Simulation summary

r²SCAN+rVV10 run on C2/m Nb2Se(001) on Fm-3m Cu(100), fit 2 finished: ideal work of separation = 1.64 J/m², shortest nearest-neighbor distance across the interface = 2.52 Å, contact potential difference Φ(Nb2Se) − Φ(Cu) = -0.893 eV
r²SCAN+rVV10 run on P41212 Ti5Si4(100) on P21/c TaON(11-1) (remark: this method failed a lab check: work of separation) finished: ideal work of separation = 2.69 J/m²
r²SCAN+rVV10 run on Ag(001) on IrO2(100) (rutile structure) finished: ideal work of separation = 1.65 J/m², W_ad (capped at 2γ_metal) = 1.65 J/m², Young–Dupré contact angle = 74 deg, interfacial separation = 1.63 Å
r²SCAN+rVV10 run on hexagonal NbAu2(10-11) grown on fcc copper(110), fit 3 finished: ideal work of separation = 2.98 J/m², shortest nearest-neighbor distance across the interface = 2.41 Å, contact potential difference Φ(NbAu2) − Φ(Cu) = 0.154 eV
r²SCAN+rVV10 run on fcc thorium(100) grown on orthorhombic nickel monosilicide (001) finished: ideal work of separation = 3.81 J/m², shortest nearest-neighbor distance across the interface = 2.82 Å, contact potential difference Φ(Th) − Φ(NiSi) = -1.09 eV
r²SCAN+rVV10 run on F-43m CdTe(110) on P-4m2 CdZnTe2(100) [zincblende (110)], fit 3 finished: work of separation W_sep = 0.18 J/m², distance between the closest film and substrate atoms = 2.85 Å, interfacial dipole step Δ_dip = -0.08 eV
r²SCAN+rVV10 run on cubic Ni3Ge(110) grown on monoclinic CuAl(11-2) finished: ideal work of separation = 4.39 J/m², shortest nearest-neighbor distance across the interface = 2.29 Å, contact potential difference Φ(Ni3Ge) − Φ(CuAl) = -0.11 eV
r²SCAN+rVV10 run on cubic strontium fluoride (111) grown on ferroelectric orthorhombic hafnium oxide (100) finished: ideal work of separation = 1.37 J/m², shortest nearest-neighbor distance across the interface = 2.13 Å, interface dipole (ID) = -1.79 eV
r²SCAN+rVV10 run on hexagonal titanium(0001) grown on trigonal GST(0001) (remark: this method failed a lab check: work of separation) finished: ideal work of separation = 2.32 J/m²
r²SCAN+rVV10 run on P21/m HfS3(001) on Fm-3m MgS(100), fit 2 finished: ideal work of separation = 0.381 J/m², shortest nearest-neighbor distance across the interface = 3.08 Å, interface dipole (ID) = -0.568 eV
r²SCAN+rVV10 run on bcc tantalum(110) grown on β-W(110) finished: ideal work of separation = 5.68 J/m², shortest nearest-neighbor distance across the interface = 2.59 Å, contact potential difference Φ(Ta) − Φ(W) = 0.729 eV
r²SCAN+rVV10 run on orthorhombic FeAl6(001) grown on B2 HoMg(110) finished: ideal work of separation = 2.55 J/m², shortest nearest-neighbor distance across the interface = 2.69 Å, contact potential difference Φ(FeAl6) − Φ(HoMg) = 0.18 eV
r²SCAN+rVV10 run on rhombohedral RbYS2(0001) grown on cubic germanium(100) finished: ideal work of separation = 0.40 J/m², shortest nearest-neighbor distance across the interface = 3.55 Å, interface dipole (ID) = -3.29 eV
r²SCAN+rVV10 run on cubic cadmium selenide (111)A grown on rhombohedral bismuth selenide (0001) finished: ideal work of separation = 0.238 J/m², shortest nearest-neighbor distance across the interface = 2.70 Å
r²SCAN+rVV10 run on α-SrTa2O6(100) grown on tetragonal Ga2AsP(100) [zincblende (110)] finished: ideal work of separation = 1.06 J/m², shortest nearest-neighbor distance across the interface = 2.02 Å, interface dipole (ID) = -1.92 eV
r²SCAN+rVV10 run on cubic SiGe(110) grown on cubic indium antimonide (110) finished: ideal work of separation = 1.44 J/m², shortest nearest-neighbor distance across the interface = 2.55 Å, interface dipole (ID) = 0.836 eV
r²SCAN+rVV10 run on α-GaGeTe(0001) grown on hexagonal cadmium sulfide (10-10) finished: ideal work of separation = 0.338 J/m², shortest nearest-neighbor distance across the interface = 3.19 Å, interface dipole (ID) = -0.866 eV
r²SCAN+rVV10 run on Pnnm InS(100) on I-42d CuInS2(110) finished: ideal work of separation = 0.482 J/m², shortest nearest-neighbor distance across the interface = 2.26 Å, interface dipole (ID) = 0.344 eV
r²SCAN+rVV10 run on cubic cobalt disilicide (110) grown on cubic strontium oxide (100) (remark: this method failed a lab check: work of separation) finished: ideal work of separation = 0.703 J/m²
r²SCAN+rVV10 run on cubic sodium bromide (100) grown on cubic gallium phosphide (110) finished: ideal work of separation = 0.213 J/m², shortest nearest-neighbor distance across the interface = 2.66 Å, interface dipole (ID) = -0.612 eV
r²SCAN+rVV10 run on fcc cobalt(100) grown on tetragonal magnesium fluoride (100) (remark: this method failed a lab check: work of separation) finished: ideal work of separation = 0.54 J/m²
r²SCAN+rVV10 run on P21/c LaTaO4(100) on P63/m Si3N4(10-10) finished: ideal work of separation = 2.35 J/m², shortest nearest-neighbor distance across the interface = 1.69 Å, interface dipole (ID) = -2.93 eV
r²SCAN+rVV10 run on orthorhombic antiperovskite Sr3SiO(010) grown on monoclinic niobium pentoxide (111) finished: ideal work of separation = 1.91 J/m², shortest nearest-neighbor distance across the interface = 1.83 Å, interface dipole (ID) = -1.83 eV
r²SCAN+rVV10 run on Fm-3m AgBr(100) on P4/nmm BiOI(001) finished: ideal work of separation = 0.427 J/m², shortest nearest-neighbor distance across the interface = 3.12 Å, interface dipole (ID) = 0.578 eV
r²SCAN+rVV10 run on fluorite-type mercuric fluoride (110) grown on tetragonal copper indium diselenide (110) finished: ideal work of separation = 1.46 J/m², shortest nearest-neighbor distance across the interface = 2.00 Å
r²SCAN+rVV10 run on tetragonal silver tetrafluoroaurate (110) grown on trigonal hafnium diselenide (0001) finished: ideal work of separation = 0.45 J/m², shortest nearest-neighbor distance across the interface = 2.45 Å, interface dipole (ID) = 0.42 eV
r²SCAN+rVV10 run on C15 ZrW2(111) grown on α-Mg3Sb2(0001) (remark: this method failed a lab check: work of separation) finished: ideal work of separation = 3.12 J/m²
r²SCAN+rVV10 run on bilayer MgBr2 finished: W_sep = 0.176 J/m², interlayer shear stiffness = 9.1 GPa/nm, vertical gap between the layers' outermost atomic centres = 3.282 Å
r²SCAN+rVV10 run on stannite Cu2CdGeTe4(001) grown on L-Mg2NF(001) finished: ideal work of separation = 0.906 J/m², shortest nearest-neighbor distance across the interface = 1.96 Å, interface dipole (ID) = 1.15 eV
r²SCAN+rVV10 run on hexagonal tantalum diboride (10-11) grown on β-Mo2N(100) finished: ideal work of separation = 3.11 J/m², shortest nearest-neighbor distance across the interface = 2.19 Å, contact potential difference Φ(TaB2) − Φ(Mo2N) = 0.474 eV
r²SCAN+rVV10 run on cubic yttrium nitride (100) grown on rhombohedral ferric oxide (10-11) finished: ideal work of separation = 1.65 J/m², shortest nearest-neighbor distance across the interface = 1.94 Å, interface dipole (ID) = -1.83 eV
r²SCAN+rVV10 run on P-3m1 La2O3(0001) on F-43m AlP(111)A finished: ideal work of separation = 1.88 J/m², shortest nearest-neighbor distance across the interface = 1.84 Å, interface dipole (ID) = -1.57 eV